DFT results

[PET-OMAD-S (machine-learned potential)] molybdenum phosphide (P4/nmm): conventional cell volume (Z = 2) = 54.55 Å³